{"formula": "Y4N3", "sg": "R-3m", "xc": "vdW-DF3-opt2", "unit-cell volume (hexagonal axes) [Å³]": 358.3, "number of atoms in the cell": 21}
{"formula": "Li2ZnSiTe4", "sg": "I-42m", "xc": "r²SCANh", "unit-cell volume [Å³]": 460.7, "number of formula units Z": 2}
{"formula": "BeCu2SnSe4", "sg": "I-4", "xc": "r2SCAN", "cell volume (Z = 2) [Å³]": 344.7}
{"formula": "C2S2Cl4", "sg": "P2_1/c", "xc": "r²SCAN+rVV10", "cell volume V [Å³]": 342.9, "number of atoms in the cell": 16}
{"formula": "Sr2Au2Zn3Si3", "sg": "C2", "xc": "HSE06", "unit cell volume [Å³]": 404.5, "number of atoms in the cell": 20}
{"formula": "Y3InGa3", "sg": "C2/m", "xc": "r2SCAN", "unit cell volume [Å³]": 654.1, "number of formula units Z": 4}
{"formula": "Se2Br", "sg": "C2/m", "xc": "r²SCAN+rVV10", "conventional cell volume (Z = 4) [Å³]": 333.5}
{"formula": "GaAlSbAs", "sg": "P3m1", "xc": "PET-MAD-S 1.6 (machine-learned potential)", "unit cell volume [Å³]": 103.4, "number of formula units Z": 1}
{"formula": "AlGeTe", "sg": "R-3m", "xc": "r²SCAN+rVV10", "unit cell volume (hexagonal axes, Z = 6) [Å³]": 506.7}
{"formula": "Ba2UMnO6", "sg": "Fm-3m", "xc": "optB88-vdW+U", "remark": "doubtful: the cell isn't fully relaxed", "unit cell volume (Z = 4) [Å³]": 593.9}
{"formula": "thenardite-type Cd2SiO4", "xc": "r²SCANh", "unit cell volume (56 atoms) [Å³]": 696.1}
{"formula": "MnGe4Se5", "sg": "I4", "xc": "HISS", "remark": "not the ground state", "volume of the unit cell [Å³]": 460.2, "number of atoms in the cell": 20, "volume per atom [Å³]": 23.01}